DFT results

triclinic AgBi3S6 (P-1), uniaxially strained by +1.6% along [010], zero transverse strain | DFT (r2SCAN) | wavenumber of the lowest-lying optical phonon at the Brillouin zone centre (negative if imaginary): 28.96 1/cm
orthorhombic SiSSe (Ima2), at 8 GPa | optB86b-vdW | wavenumber of the lowest-lying optical phonon at the Brillouin zone centre (negative if imaginary): 114.0 1/cm